DFT results

DFT (LDA) run on ScGe2 (130) surface in Cmcm, #63 finished: E_surf = 1.35 J/m^2
DFT-PBEsol run on Pt2AgAu5 in I4/mmm, #139, -3% [110] uniaxial strain, lateral dimensions fixed finished: N(E) within ~0.2 eV of E_F = 0.428 states/eV per atom, energy relative to the unstrained structure = 10.29 meV per atom, σ_uniaxial (tensile > 0) = -7.014 GPa
DFT-PBEsol run on BeCdGe2As4 in I-4, #82 finished: C13 = 49.56 GPa, C33 = 103.9 GPa, C44 = 49.15 GPa, Voigt-Reuss-Hill Poisson ratio ν_VRH = 0.261, longitudinal acoustic velocity (polycrystalline average) = 4.730 km/s, S-wave velocity of the polycrystalline material = 2.690 km/s
hybrid DFT (HSE06) run on ordered Sc2Te0.5Se2.5 in C2, #5, +3.6% [100] uniaxial strain, lateral dimensions fixed finished: computed minimum vertical band gap = 1.917 eV, hole eff. mass (directional harmonic avg.) = 0.365 m_e, energy relative to the unstrained structure = 9.922 meV per atom, σ_uniaxial (tensile > 0) = 3.507 GPa